DFT results

Formula; Symmetry; Method; CV at 50 K [J/(mol K)]; CV at 100 K [J/(mol K)]; CV at 200 K [J/(mol K)]; CV at 298 K [J/(mol K)]; CV at 600 K [J/(mol K)]; CV at 1000 K [J/(mol K)]
Ca2BiO2(AsO4); Cmc21, #36; r2SCAN; 39; 92; 161; 195; 232; 243